First-principles data

alpha′-NaV2O5 / r2SCAN+U / cell volume 194.7 Å³ / number of atoms in the cell 16
Rb2ZnNiCl6 [P-3m1, No. 164] / r²SCAN / unit-cell volume (Z = 1) 252.8 Å³ / volume per atom 25.28 Å³
Bi2O2Se [I4/mmm, No. 139] / PBE / volume of the conventional unit cell (Z = 2) 191.5 Å³ / volume per atom 19.15 Å³
KScHf2O6 [Amm2, No. 38] / revTPSS / cell volume V (20 atoms) 275.3 Å³
CsPbSb [Cmc21] / r²SCAN / unit cell volume (12 atoms) 526.3 Å³
HgZn2S3 [P3m1, No. 156] / PBEsol / unit cell volume 254.2 Å³ / number of formula units Z 2 / volume per atom 21.19 Å³
Ag [Im-3m, No. 229] / PET-OMAD-S (machine-learned potential) / volume of the unit cell (2 atoms) 33.43 Å³
ordered Mg0.5Cd0.25Zn0.25O [P4mm, No. 99] / r²SCAN / cell volume (8 atoms) 84.51 Å³ / volume per atom 10.56 Å³
CuScCl4 [Cmcm, No. 63] / r²SCAN / volume of the conventional unit cell 545.8 Å³ / number of formula units Z 4
ScNi [Pm-3m, No. 221] / PBEsol / unit cell volume (Z = 1) 30.45 Å³ / volume per atom 15.22 Å³
Ta2SiB2 [P4/mbm, No. 127] / PBE / conventional cell volume (Z = 2) 115.3 Å³
Lu2GaAl2N5 [I-4m2, No. 119] / PET-OMAD-S+D3(BJ) (machine-learned potential) / cell volume V 250.8 Å³ / number of formula units Z 2
Cu3VO6 [Cmc21, No. 36] / r²SCAN / unit cell volume (Z = 4) 498.8 Å³ / volume per atom 12.47 Å³
ZnAlPO [P1, No. 1] / r2SCAN+rVV10 / volume of the conventional unit cell (Z = 20) 1219 Å³
Pt3SSe5 [P3m1, No. 156] / rev-vdW-DF2 / cell volume 181.4 Å³ / number of atoms in the cell 9
Rb3ReO4 [Imm2, No. 44] / PBEsol / unit cell volume 349.7 Å³ / number of atoms in the cell 16